Simulation summary

- CrMn2Ru5 (Cm, monoclinic): DFT-r2SCAN elastic constant C44 128 GPa, elastic constant C55 89.5 GPa, elastic constant C66 98.8 GPa, elastic constant C15 0.1 GPa, elastic constant C25 2.7 GPa, elastic constant C35 -4.1 GPa
- In5S5Cl (P21/m, monoclinic): DFT-r2SCAN elastic constant C46 -1.2 GPa
- Ba2Pd2Al (Fdd2, orthorhombic): DFT-r2SCAN elastic constant C11 47.6 GPa, elastic constant C12 44.2 GPa, elastic constant C13 27.2 GPa, elastic constant C22 74.5 GPa, elastic constant C23 34.9 GPa, elastic constant C33 65.5 GPa
- FePt3Zn (C2/c, monoclinic): DFT-r2SCAN elastic constant C11 316 GPa, elastic constant C12 187 GPa, elastic constant C13 141 GPa, elastic constant C22 269 GPa, elastic constant C23 164 GPa, elastic constant C33 342 GPa
- La5RuGa2 (Pbam, orthorhombic): DFT-r2SCAN elastic constant C44 26.6 GPa, elastic constant C55 15.1 GPa, elastic constant C66 16.7 GPa
- MnTi2S4 (C2/m, monoclinic): DFT-r2SCAN elastic constant C44 42.4 GPa, elastic constant C55 40.4 GPa, elastic constant C66 50.1 GPa, elastic constant C15 -2.0 GPa, elastic constant C25 -1.8 GPa, elastic constant C35 -5.5 GPa
- CrFeRh2 (Pmmm, orthorhombic): DFT-r2SCAN elastic constant C11 365 GPa, elastic constant C12 174 GPa, elastic constant C13 58.2 GPa, elastic constant C22 311 GPa, elastic constant C23 167 GPa, elastic constant C33 371 GPa
- Ca3Ti2O7 (Imm2, orthorhombic): DFT-r2SCAN elastic constant C44 86.3 GPa, elastic constant C55 69.1 GPa, elastic constant C66 89.3 GPa
- Ti5Fe3 (P4/mmm, tetragonal): DFT-r2SCAN elastic constant C11 323 GPa, elastic constant C12 78.4 GPa, elastic constant C13 90.9 GPa, elastic constant C33 280 GPa, elastic constant C44 73.9 GPa, elastic constant C66 58.8 GPa
- ZrTa2B6 (P6/mmm, hexagonal): DFT-r2SCAN elastic constant C11 612 GPa, elastic constant C12 112 GPa, elastic constant C13 183 GPa, elastic constant C33 445 GPa, elastic constant C44 241 GPa
- ZnCrO(AsO4) (Pnma): r2SCAN+U elastic constant C44 67.8 GPa, elastic constant C55 54.7 GPa, elastic constant C66 46.5 GPa
- AgCrF6 (P-1): r2SCAN+U elastic constant C24 6.6 GPa, elastic constant C25 -11.9 GPa, elastic constant C26 -1.2 GPa, elastic constant C34 -12.4 GPa, elastic constant C35 6.9 GPa, elastic constant C36 -1.4 GPa